DFT results

chalcopyrite MgSiN2
functional: MACE-MPA-0 (machine-learned potential)
unit cell volume (16 atoms): 173.1 Å³

CaIrAl3 (No. 107)
functional: SG4
conventional cell volume (10 atoms): 192.5 Å³

BaCaTi2O6 (No. 123)
functional: rigid-ion Morse (force field)
conventional cell volume (10 atoms): 121.1 Å³
volume per atom: 12.11 Å³

LaNi4Pb (Cmmm)
functional: DFT-PBEsol
volume of the conventional unit cell (12 atoms): 192.2 Å³

TlSbSi2S6 (No. 15)
functional: r2SCAN+rVV10
unit cell volume (40 atoms): 1106 Å³
volume per atom: 27.66 Å³

RbCo2Se2 (No. 139)
functional: DFT-r2SCAN
remark: doubtful: it relaxed to a cell whose proportions differ from the given one's by over 8%
cell volume: 219.2 Å³
number of formula units Z: 2

Li2HfZn3 (No. 123)
functional: r2SCAN+SOC
conventional cell volume: 92.21 Å³
number of atoms in the cell: 6

Na2S3 (No. 43)
functional: PET-OMat-S (machine-learned potential)
cell volume (40 atoms): 1081 Å³
volume per atom: 27.03 Å³

TiIr (No. 65)
functional: DFT-PBEsol
unit-cell volume (8 atoms): 116.6 Å³

Be4ZnTe5 (I-4m2)
functional: PET-OMat-S+D3(BJ) (machine-learned potential)
unit cell volume: 459.5 Å³
number of atoms in the cell: 20
volume per atom: 22.97 Å³

Rh2Sb (No. 225)
functional: DFT-PBEsol
volume of the unit cell (Z = 4): 213.4 Å³
volume per atom: 17.79 Å³

Rb4IrO4 (No. 12)
functional: DFT-r2SCAN
cell volume (Z = 2): 385.9 Å³
volume per atom: 21.44 Å³

AgCu3Al3 (R3m)
functional: EAM (force field)
cell volume V (hexagonal axes, Z = 3): 312.4 Å³
volume per atom: 14.88 Å³

Sr2HfTiO6 (No. 225)
functional: PBE+U
volume of the conventional unit cell: 532.2 Å³
number of atoms in the cell: 40

Pt2FeGa (No. 123)
functional: DFT-r2SCAN
unit cell volume: 57.16 Å³
number of formula units Z: 1
volume per atom: 14.29 Å³

ZnBeSe2 (No. 156)
functional: DFT-r2SCAN
volume of the conventional unit cell (Z = 1): 79.84 Å³
volume per atom: 19.96 Å³

Na4OBr2 (No. 139)
functional: DFT-PBE
cell volume (14 atoms): 313.0 Å³

Pd2CuIn (No. 187)
functional: DFT-r2SCAN
unit-cell volume (Z = 1): 63.87 Å³
volume per atom: 15.97 Å³

HoCoSi (P4/nmm)
functional: revTPSS
volume of the unit cell (Z = 2): 99.42 Å³

Sc5In2Al (I4/mmm)
functional: DFT-PBEsol
volume of the conventional unit cell: 342.4 Å³
number of formula units Z: 2

YCd4O(BO3)3 (No. 8)
functional: DFT-r2SCAN
unit-cell volume: 428.4 Å³
number of formula units Z: 2
volume per atom: 11.90 Å³

C3O3N3Cl3 (C2/c)
functional: r2SCAN+D4
unit cell volume: 759.4 Å³
number of formula units Z: 4
volume per atom: 15.82 Å³

ScInAl2O6 (No. 8)
functional: SevenNet-0 (machine-learned potential)
cell volume: 219.7 Å³
number of atoms in the cell: 20

MoS2 (R-3m)
functional: r2SCAN+rVV10
unit-cell volume (hexagonal axes): 161.4 Å³
number of atoms in the cell: 9

tetragonal USi2
functional: DFT-HSE06
volume of the unit cell: 226.7 Å³
number of formula units Z: 4

Mg2NiAu (No. 225)
functional: MS2
volume of the unit cell: 246.3 Å³
number of formula units Z: 4

MgZn3S2Se2 (Pm)
functional: DFT-HSE06
unit cell volume: 177.5 Å³
number of atoms in the cell: 8

simple cubic Si
functional: DFT-PBE
unit cell volume: 16.31 Å³
number of atoms in the cell: 1
volume per atom: 16.31 Å³

calcite-type FeBO3
functional: vdW-DF2
unit cell volume (hexagonal axes): 287.4 Å³
number of atoms in the cell: 30

ZnIn2SiN4 (No. 121)
functional: DFT-PBEsol
conventional cell volume (Z = 2): 202.7 Å³

Cs3RbGe2Cl6Br2 (No. 38)
functional: DFT-r2SCAN
unit-cell volume: 972.8 Å³
number of atoms in the cell: 28

half-Heusler TiCoAs
functional: MACE-MPA-0+D3(BJ) (machine-learned potential)
cell volume V (Z = 4): 175.3 Å³
volume per atom: 14.60 Å³